First-principles data

crystal & symmetry & case & method & remark & result \\
\hline
Al3CuTi2 & R-3m, No. 166 & ε_biax = +2.25% in the (11-20) plane, all other strains zero & r²SCAN & without LO-TO splitting & highest zone-center phonon 507 cm-1 \\
ZnSnAs2 (110) (I-42d) deposited on CdSnAs2 (110) (I-42d) & - & - & r2SCAN+rVV10 with HSE06 band edges & not checked against measurements & valence offset (film less substrate) 0.00 eV; conduction offset (film less substrate) 0.45 eV \\
La2Ti2SiO9 & C2/m & Mg on La's site, site 4i at 0.11 0 0.69 & HSE06 & further charges may be stable & transition level above valence band (+1/0) 0.61 eV; transition level below conduction band (+1/0) 3.64 eV; transition level above valence band (0/-1) 0.68 eV; transition level below conduction band (0/-1) 3.57 eV \\
IrPd3Te8 & C2/m, No. 12 & - & r2SCAN+rVV10 & - & interband ε2 (0.5 eV) 84; interband ε2 (0.75 eV) 61; interband ε2 (1 eV) 43; interband ε2 (1.25 eV) 36; interband ε2 (1.5 eV) 31; interband ε2 (2 eV) 23 \\
(010) Au3Pd4 surface & Immm, No. 71 & thickness t = 7.9 Å & HISS & - & density of states within about 0.2 eV of the Fermi level 0.402 states/eV per atom \\
Mg2Hg2CdTe5 & R3m, No. 160 & - & r²SCAN & - & lowest optical phonon at the zone centre (negative if imaginary) 17.56 cm⁻¹ \\
C18H30Cl2O2P2PtS2 & P-1 & - & r2SCAN+rVV10 & - & electron effective mass 3.40 m_e \\
Ga7CuCa2 & P4mm, No. 99 & - & r²SCAN & - & formation energy -0.43 eV/atom \\
Zn2Au2LuMg & P-3m1, No. 164 & - & vdW-DF-cx & doubtful: it includes the strain energy of another functional's geometry & formation energy -0.54 eV/atom \\
AuHI & Fmmm, No. 69 & - & r2SCAN+rVV10 & - & hole mass (along a) 0.31 m_e; hole mass (along c) 0.49 m_e; hole mass (along b) 6.0 m_e \\
CsCl-type RhMg & - & - & r²SCAN & - & shear modulus 66 GPa; Young's modulus 170 GPa \\
PdIrCaSi2 & I-4m2, No. 119 & - & r²SCAN & - & reflectance (450 nm) 43 %; reflectance (550 nm) 48 %; reflectance (633 nm) 61 %; reflectance (650 nm) 62 % \\